HSE06 on a learned potential's paths predicts that Cd vacancy hopping in ordered CdTe0.25Se0.75 (space group P-43m, No. 215) (ion charge: 2, path: the easiest) has a migration barrier of 0.85 eV.